Calculated properties

DFT (r2SCAN) gives La₂NiIr₃ in R3̄m, No. 166 an electrons per atom (filled shells, Ir 5d) of 8.0 and a band centre from the Fermi level (filled shells, Ir 5d) of -2.76 eV.
r2SCAN+rVV10 predicts that rubidium triiodoplumbate (RbPbI₃) in Pnma, No. 62 has a bulk modulus of 15 GPa.
DFT (r2SCAN) gives the (10-11) surface of La2MgGeO6 in R-3 (ending in half a plane of Mg over O, from the bulk band edges) a surface ionization energy of 4.19 eV.
DFT (r2SCAN) gives MgSnO3 in R3c (remark: signs depend on the cell's orientation) an electrons' part of the Pockels coefficient (r13) of 0.07 pm/V, an electrons' part of the Pockels coefficient (r22) of -0.44 pm/V, an electrons' part of the Pockels coefficient (r33) of 1.07 pm/V and an electrons' part of the Pockels coefficient (r51) of 0.07 pm/V.
WC+SOC gives Sc₂SbSe in P4/mmm, No. 123 a density of states within about 0.2 eV of the Fermi level of 0.485 states/eV per atom and a mean Fermi velocity of 5.232 10⁵ m/s.
DFT (r2SCAN) predicts that V₆FeSi in Pm3̄, No. 200 has a net moment of 0.00 μB per atom.
DFT (r2SCAN) gives LaHfGe in I4/mmm, No. 139 a permittivity at 633 nm (ε1) of 4.5 and a permittivity at 633 nm (ε2) of 17.
hybrid DFT (HSE06) gives Cr replacing Zn in chalcopyrite zinc silicon diarsenide in I4̄2d, No. 122 a transition level above valence band (+1/0) of 0.12 eV, a transition level below conduction band (+1/0) of 1.65 eV, a transition level above valence band (0/-1) of 1.15 eV and a transition level below conduction band (0/-1) of 0.62 eV.